[HSE06 + spin-orbit coupling] interface of MgS with ZnS0.6875Te0.3125 on a (001) ZnS0.6875Te0.3125 substrate: calculated band gap E_g of MgS = 4.558 eV
[HSE06 + spin-orbit coupling] interface of In0.25Al0.75N with AlN on a (0001) Al0.75Ga0.25N substrate: calculated band gap E_g of In0.25Al0.75N = 3.54 eV, calculated band gap E_g of AlN = 5.50 eV
[HSE06 + spin-orbit coupling] interface of Al0.375Ga0.625N with In0.25Al0.75N on a (0001) GaN substrate: calculated band gap E_g of Al0.375Ga0.625N = 3.881 eV, calculated band gap E_g of In0.25Al0.75N = 3.569 eV